formula; space group; theory; remark; result
CsRbV2Cl8; R-3, #148; HSE06; -; computed Eg (direct) 3.61 eV
C14H14N2O5; P-1, #2; HSE06; -; "computed Eg (direct) 3.43 eV; computed band gap with SOC 3.38 eV"
Rb3CuNi2F9; C2/m, #12; HSE06; -; computed Eg (direct) 4.36 eV
KLiCa2Cl6; R3, #146; HSE06; -; "computed Eg (direct) 7.02 eV; computed band gap with SOC 7.00 eV"
BaAl2GeS6; P1, #1; HSE06; -; "computed Eg (direct) 4.00 eV; computed band gap with SOC 3.88 eV"
Rb2HgSnTe4; I-42m, #121; HSEsol; -; "computed Eg (direct) 1.67 eV; computed band gap with SOC 1.01 eV; crystal density 5.85 g/cm^3; energy relative to competing phases -16 meV atom⁻¹"
BaCu2O4; I4_1/a, #88; GW (G0W0@r²SCAN); -; "computed Eg (direct) 1.90 eV; QP renormalization factor Z_VBM 0.64; quasiparticle renormalization factor Z at the CBM 0.65; computed band gap with SOC 1.87 eV; computed smallest direct gap including spin–orbit coupling (SOC) 1.90 eV"
Co(C4H6N8)(N3)2; P-1, #2; r²SCAN+rVV10; -; computed Eg (direct) 1.32 eV
Dy2(SeO4)3; Pbcn, #60; HSE06; 4f levels left out; "computed Eg (direct) 6.37 eV; computed band gap with SOC 6.36 eV"
SrNi2(AsO4)2; R-3, #148; r²SCAN+U; -; computed Eg (direct) 3.71 eV
Ga2SiTe; I-42d, #122; HSE06; -; computed Eg (direct) 1.55 eV
alpha-Mg2V2O7; -; r²SCAN; -; computed Eg (direct) 3.57 eV
C18H17N3O2; P-1, #2; HSE06; -; "computed Eg (direct) 3.22 eV; computed band gap with SOC 3.21 eV"
NpOBr; P4/nmm, #129; HSE06; -; computed Eg (direct) 2.86 eV
ErCuW2O8; P-1; HSE06; 4f levels left out; "computed Eg (direct) 2.54 eV; computed band gap with SOC 2.30 eV; computed smallest direct gap including spin–orbit coupling (SOC) 2.49 eV"
Rb3PuO4; P2/c; HSE06; -; computed Eg (direct) 2.79 eV